ordered K₁.₅Li₀.₅PaS₃ [C2/m]; r2SCAN+rVV10; electron effective mass for density of states calculations 7.5 m0; N_C (300 K) 5.1e+20 cm^-3; separation between the lowest conduction band and the next one of the same spin 0.01 eV; hole DOS mass m_dh 29 m0; effective density of states in the valence band at 300 K 3.9e+21 cm^-3; energy offset ΔE to the next same-spin valence band 2.40 eV
Y2MgSe4 [Pnma]; r2SCAN+rVV10; electron effective mass for density of states calculations 1.0 m0; N_C (300 K) 2.5e+19 cm^-3; energy separation to the next conduction band 0.00 eV; hole effective mass 0.61 m0; hole DOS mass m_dh 0.67 m0; effective density of states in the valence band at 300 K 1.4e+19 cm^-3
C₃H₁₂B₅NO₁₀ [P1̄]; r2SCAN+rVV10; electron effective mass for density of states calculations 0.94 m0; N_C (300 K) 2.3e+19 cm^-3; energy separation to the next conduction band 1.06 eV; hole effective mass 11 m0; hole DOS mass m_dh 9.6 m0; effective density of states in the valence band at 300 K 7.5e+20 cm^-3
BaCu₂GeSe₄ [I222]; r2SCAN+rVV10; electron effective mass for density of states calculations 0.37 m0; N_C (300 K) 5.8e+18 cm^-3; energy separation to the next conduction band 1.91 eV; hole effective mass 0.53 m0; hole DOS mass m_dh 0.53 m0; effective density of states in the valence band at 300 K 9.7e+18 cm^-3
manganese(III) arsenate [Pnma]; r2SCAN+U; electron effective mass for density of states calculations 2.3 m0; N_C (300 K) 8.5e+19 cm^-3; separation between the lowest conduction band and the next one of the same spin 0.00 eV; hole effective mass 1.5 m0; hole DOS mass m_dh 5.3 m0; effective density of states in the valence band at 300 K 3.1e+20 cm^-3
RbAuS₃ [C2/c]; r2SCAN+rVV10; electron effective mass for density of states calculations 0.78 m0; N_C (300 K) 1.7e+19 cm^-3; energy separation to the next conduction band 0.44 eV; hole effective mass 1.8 m0; hole DOS mass m_dh 3.9 m0; effective density of states in the valence band at 300 K 1.9e+20 cm^-3
C₂₅H₂₅BrO₅ [P1]; r2SCAN+rVV10; electron effective mass for density of states calculations 13 m0; N_C (300 K) 1.2e+21 cm^-3; energy separation to the next conduction band 0.29 eV; hole effective mass 23 m0; hole DOS mass m_dh 13 m0; effective density of states in the valence band at 300 K 1.1e+21 cm^-3
Li2HoIO6 [R-3]; r2SCAN; electron effective mass for density of states calculations 2.2 m0; N_C (300 K) 7.9e+19 cm^-3; energy separation to the next conduction band 3.48 eV; hole effective mass 4.8 m0; hole DOS mass m_dh 13 m0; effective density of states in the valence band at 300 K 1.2e+21 cm^-3
Pr5As2O10Cl [C2/m]; r2SCAN; electron effective mass for density of states calculations 0.80 m0; N_C (300 K) 1.8e+19 cm^-3; energy separation to the next conduction band 0.41 eV; hole effective mass 4.9 m0; hole DOS mass m_dh 7.4 m0; effective density of states in the valence band at 300 K 5.1e+20 cm^-3
C₉H₁₄N₃O₁₀S₃Tb [P1̄]; r2SCAN+rVV10; electron effective mass for density of states calculations 8.0 m0; N_C (300 K) 5.7e+20 cm^-3; energy separation to the next conduction band 0.00 eV; hole effective mass 9.2 m0; hole DOS mass m_dh 7.5 m0; effective density of states in the valence band at 300 K 5.2e+20 cm^-3
Lu₂Cu(SO₄)₂(TeO₃)₂ [P1̄]; r2SCAN; electron effective mass for density of states calculations 18 m0; N_C (300 K) 1.8e+21 cm^-3; separation between the lowest conduction band and the next one of the same spin 2.03 eV; hole effective mass 30 m0; hole DOS mass m_dh 13 m0; effective density of states in the valence band at 300 K 1.1e+21 cm^-3
C₁₆H₁₀F₂O₃ [P1̄]; r2SCAN+rVV10; electron effective mass for density of states calculations 5.9 m0; N_C (300 K) 3.6e+20 cm^-3; energy separation to the next conduction band 0.32 eV; hole effective mass 4.4 m0; hole DOS mass m_dh 4.2 m0; effective density of states in the valence band at 300 K 2.1e+20 cm^-3
Co₃(PO₄)₂·8H₂O [C2/m]; r2SCAN+U+rVV10; electron effective mass for density of states calculations 16 m0; N_C (300 K) 1.7e+21 cm^-3; separation between the lowest conduction band and the next one of the same spin 1.00 eV; opposite-spin CB edge relative to the overall CB minimum 0.37 eV; hole effective mass 8.0 m0; intralayer hole effective mass 5.3 m0
LaMg₃P₃ [R3̄]; r2SCAN; electron effective mass for density of states calculations 2.9 m0; N_C (300 K) 1.2e+20 cm^-3; energy separation to the next conduction band 0.35 eV; hole effective mass 0.56 m0; hole DOS mass m_dh 0.67 m0; effective density of states in the valence band at 300 K 1.4e+19 cm^-3
K₂CeBiS₄ [P2/m]; r2SCAN+rVV10; electron effective mass for density of states calculations 0.57 m0; N_C (300 K) 1.1e+19 cm^-3; separation between the lowest conduction band and the next one of the same spin 0.44 eV; opposite-spin CB edge relative to the overall CB minimum 0.03 eV; hole DOS mass m_dh 16 m0; effective density of states in the valence band at 300 K 1.5e+21 cm^-3
Ba₃Ho₂Cu₂PtO₁₀ [C2/m]; r2SCAN; electron effective mass for density of states calculations 22 m0; N_C (300 K) 2.6e+21 cm^-3; separation between the lowest conduction band and the next one of the same spin 1.18 eV; hole effective mass 6.4 m0; hole DOS mass m_dh 5.5 m0; effective density of states in the valence band at 300 K 3.3e+20 cm^-3